Computed values

Compound & Space group & Functional & Result \\
\hline
Ba$_{2}$Mg$_{6}$Al$_{3}$ & P-62m, hexagonal & r2SCAN & worst-axis resistivity scaling figure of merit ρ$_{0}$ × λ 38.8 ×10⁻¹⁶ Ω m² \\
ordered Ni$_{3}$In$_{0.2}$Al$_{0.8}$ & P4/mmm, tetragonal & r2SCAN & worst-axis resistivity scaling figure of merit ρ$_{0}$ × λ 17.3 ×10⁻¹⁶ Ω m²; transport spin polarization 14 % \\
Ba$_{8}$Sn$_{2}$Ge & C2/m, monoclinic & r2SCAN & worst-axis resistivity scaling figure of merit ρ$_{0}$ × λ 182 ×10⁻¹⁶ Ω m²; transport spin polarization 64 % \\
CaCu5In & I-4m2 & r2SCAN & worst-axis resistivity scaling figure of merit ρ$_{0}$ × λ 17.5 ×10⁻¹⁶ Ω m² \\
La$_{2}$YCu$_{6}$ & P6/mmm, hexagonal & r2SCAN & worst-axis resistivity scaling figure of merit ρ$_{0}$ × λ 14.0 ×10⁻¹⁶ Ω m² \\
Mg$_{2}$ZrZn & Pmma, orthorhombic & r2SCAN & worst-axis resistivity scaling figure of merit ρ$_{0}$ × λ 30.8 ×10⁻¹⁶ Ω m² \\
Ba$_{2}$CuAl & Amm2, orthorhombic & r2SCAN & worst-axis resistivity scaling figure of merit ρ$_{0}$ × λ 54.6 ×10⁻¹⁶ Ω m² \\
Y3Ge5 & Fdd2 & r2SCAN & worst-axis resistivity scaling figure of merit ρ$_{0}$ × λ 60.1 ×10⁻¹⁶ Ω m² \\
BaY$_{5}$Ag$_{6}$ & Cmmm, orthorhombic & r2SCAN & worst-axis resistivity scaling figure of merit ρ$_{0}$ × λ 18.6 ×10⁻¹⁶ Ω m² \\
zirconium disilicide & P6$_{2}$22, hexagonal & r2SCAN & worst-axis resistivity scaling figure of merit ρ$_{0}$ × λ 17.9 ×10⁻¹⁶ Ω m² \\
CaScMg$_{2}$Au$_{4}$ & R-3m, rhombohedral & r2SCAN & worst-axis resistivity scaling figure of merit ρ$_{0}$ × λ 14.8 ×10⁻¹⁶ Ω m² \\
Ti$_{3}$PtC & Cmcm, orthorhombic & r2SCAN & worst-axis resistivity scaling figure of merit ρ$_{0}$ × λ 45.5 ×10⁻¹⁶ Ω m² \\
Y$_{2}$TiAl$_{3}$ & R-3m, rhombohedral & r2SCAN & worst-axis resistivity scaling figure of merit ρ$_{0}$ × λ 65.2 ×10⁻¹⁶ Ω m² \\
Ho$_{2}$Fe$_{17}$C$_{3}$ & R-3m, rhombohedral & r2SCAN & worst-axis resistivity scaling figure of merit ρ$_{0}$ × λ 25.6 ×10⁻¹⁶ Ω m²; transport spin polarization 52 % \\
Sc$_{6}$Ru$_{5}$Ir & Immm, orthorhombic & r2SCAN & worst-axis resistivity scaling figure of merit ρ$_{0}$ × λ 8.59 ×10⁻¹⁶ Ω m² \\
Y5Sb3 & P63/mcm & r2SCAN+rVV10 & worst-axis resistivity scaling figure of merit ρ$_{0}$ × λ 38.9 ×10⁻¹⁶ Ω m²; transport spin polarization 26 % \\
ScTi$_{2}$PtN & I4/mcm, tetragonal & r2SCAN & worst-axis resistivity scaling figure of merit ρ$_{0}$ × λ 37.5 ×10⁻¹⁶ Ω m² \\
MnPd12Ag3 & P4/mmm & r2SCAN & worst-axis resistivity scaling figure of merit ρ$_{0}$ × λ 9.65 ×10⁻¹⁶ Ω m²; transport spin polarization 27 % \\
Tb3Pt2Ga9 & Immm & r2SCAN & worst-axis resistivity scaling figure of merit ρ$_{0}$ × λ 35.3 ×10⁻¹⁶ Ω m² \\
In$_{3}$Ga$_{2}$Sn$_{2}$ & C2/m, monoclinic & r2SCAN & worst-axis resistivity scaling figure of merit ρ$_{0}$ × λ 13.4 ×10⁻¹⁶ Ω m² \\
Pd$_{3}$Au$_{5}$ & Cmmm, orthorhombic & r2SCAN & worst-axis resistivity scaling figure of merit ρ$_{0}$ × λ 11.7 ×10⁻¹⁶ Ω m² \\
IrIn$_{4}$S & Imma, orthorhombic & r2SCAN & worst-axis resistivity scaling figure of merit ρ$_{0}$ × λ 28.8 ×10⁻¹⁶ Ω m² \\
Ni$_{2}$RhZn$_{4}$ & I4/mmm, tetragonal & r2SCAN & worst-axis resistivity scaling figure of merit ρ$_{0}$ × λ 18.7 ×10⁻¹⁶ Ω m² \\
Zr3Fe4Ge4 & Immm & r2SCAN & worst-axis resistivity scaling figure of merit ρ$_{0}$ × λ 50.6 ×10⁻¹⁶ Ω m² \\
La$_{2}$MgCSb & P4/mmm, tetragonal & r2SCAN & worst-axis resistivity scaling figure of merit ρ$_{0}$ × λ 27.7 ×10⁻¹⁶ Ω m² \\
Sr$_{2}$ScPt$_{3}$Ge$_{4}$ & P-4m2, tetragonal & r2SCAN & worst-axis resistivity scaling figure of merit ρ$_{0}$ × λ 33.9 ×10⁻¹⁶ Ω m² \\
Hf$_{2}$Co$_{2}$In & Immm, orthorhombic & r2SCAN & worst-axis resistivity scaling figure of merit ρ$_{0}$ × λ 23.3 ×10⁻¹⁶ Ω m²; transport spin polarization 38 % \\
CoRhS$_{4}$ & P2$_{1}$/c, monoclinic & r2SCAN & worst-axis resistivity scaling figure of merit ρ$_{0}$ × λ 57.8 ×10⁻¹⁶ Ω m²; transport spin polarization 97 % \\
Nb$_{5}$Ga$_{4}$ & P6$_{3}$/mcm, hexagonal & r2SCAN & worst-axis resistivity scaling figure of merit ρ$_{0}$ × λ 28.4 ×10⁻¹⁶ Ω m² \\
MnAmSe$_{3}$ & Cmcm, orthorhombic & r2SCAN & worst-axis resistivity scaling figure of merit ρ$_{0}$ × λ 37.3 ×10⁻¹⁶ Ω m²; transport spin polarization 100 % \\
MnInSn$_{2}$Se$_{5}$ & Cmc2$_{1}$, orthorhombic & r2SCAN+rVV10 & worst-axis resistivity scaling figure of merit ρ$_{0}$ × λ 837 ×10⁻¹⁶ Ω m²; transport spin polarization 97 % \\
CaMn$_{6}$As$_{4}$ & P-6m2, hexagonal & r2SCAN & worst-axis resistivity scaling figure of merit ρ$_{0}$ × λ 359 ×10⁻¹⁶ Ω m²; transport spin polarization 100 % \\